Simulation summary

derived from r2SCAN and from Eliashberg theory (on PBEsol's linear response) run on Ca2TaWN4 (P-6m2) finished: μ₀H_c(0 K) = 75 mT
derived from r2SCAN and from Eliashberg theory (on PBEsol's linear response) run on B₂CPd₂Y (#139) finished: μ₀H_c(0 K) = 333 mT